Calculated properties

ZrFeF6 (space group Immm, No. 71); r2SCAN+U; unit cell volume (Z = 2): 271.2 Å³
Cs3Sb2Br9 (space group P-3m1); r2SCAN+rVV10; unit cell volume: 512.8 Å³; number of atoms in the cell: 14
γ-CuTi-type AgZr; DFT (r2SCAN); unit cell volume (4 atoms): 79.99 Å³
Ge2H3Br2 (space group R3, No. 146); r2SCAN+D4; unit cell volume (hexagonal axes, Z = 6): 963.5 Å³
NbRuSr2O6 (space group P4/mmm, No. 123); DFT-PBE; unit cell volume (10 atoms): 129.7 Å³; volume per atom: 12.97 Å³
C4H4ClN3 (space group P2_1/c, No. 14); r2SCAN+rVV10; unit cell volume: 533.3 Å³; number of formula units Z: 4; volume per atom: 11.11 Å³
HgZnTe2 (space group I-42d); DFT (r2SCAN); unit cell volume: 508.2 Å³; number of formula units Z: 4; volume per atom: 31.76 Å³
Zn4RhY (space group F-43m, No. 216); DFT (LDA); unit cell volume (Z = 4): 349.0 Å³
Cu4AuRu (space group Pmmm, No. 47); DFT (r2SCAN); unit cell volume (6 atoms): 78.09 Å³; volume per atom: 13.01 Å³
beta-gallium telluride; PBE+D4; unit cell volume (8 atoms): 236.0 Å³
Al4Pt3CoNb4 (space group Pm, No. 6); DFT (r2SCAN); unit cell volume: 185.5 Å³; number of formula units Z: 1
Co2DyGe2 (space group I4/mmm, No. 139); DFT-PBE; unit cell volume (10 atoms): 158.3 Å³